Crystal  Symmetry  System  Theory  Defect formation energy at mid-gap under the most favorable growth conditions [eV]
Sc6TeO12  No. 148  H_i  the study of a defect (r²SCAN, against HSE06's band edges)  0.82